formula	space group	functional	result
CrCs3O4F	I4/mcm	r2SCAN	total magnetic moment 0.00 μB per formula unit
Gd2Sb	I4/mmm	r2SCAN	net moment 16.08 μB per formula unit